We ran MACE-MPA-0 (machine-learned potential) on pyrochlore Lu2Zr2O7 (space group Fd-3m) and found that its heat of formation is -3.57 eV per atom. We ran r2SCAN+rVV10 on ZnTiO3(0001) (R-3) on Mg4Nb2O9(0001) (P-3c1) and found that its work of interfacial separation is 2.25 J/m², its closest atomic contact across the interface is 2.16 angstrom and its interfacial dipole energy is 1.07 eV. We ran r2SCAN+rVV10 on P63/mmc Cr2AlC(0001) on Cmcm ZrGe2(021) and found that its work of interfacial separation is 3.86 J/m², its closest atomic contact across the interface is 2.32 angstrom and its Φ(film) − Φ(substrate) is -0.0497 eV. We ran r2SCAN on CaLaRu6B4 (space group Pmmm) and found that its DOS(E_F) is 0.67 per eV per atom. When In5N2As3 (space group Imm2) is calculated with HSE06 (remark: doubtful: it includes the strain energy of another functional's geometry), the heat of formation is -0.04 eV per atom. We ran r2SCAN with HSE06 band edges on a S vacancy (V_{S}) in sulvanite-type copper tantalum sulfide (remark: further charges may be stable) and found that its unpaired-electron count n_unp at a net charge of +1 is 1, its unpaired-electron count n_unp at a net charge of 0 is 0.00 and its unpaired-electron count n_unp at a net charge of -1 is 1. We ran r2SCAN+U on CoSnF6 (space group R-3) (calculated at 300 K) and found that its grain-interior phonon thermal conductivity parallel to a at 100 nm grain size is 3.9 W/m·K, its κ_L ∥ b (within one 100 nm grain) is 3.9 W/m·K and its phonon thermal conductivity in the c direction inside one 100 nm grain is 5.2 W/m·K. When ZnAlPSe (space group R3m) is calculated with r2SCAN, the calculated direct gap E_g^dir is 2.64 eV.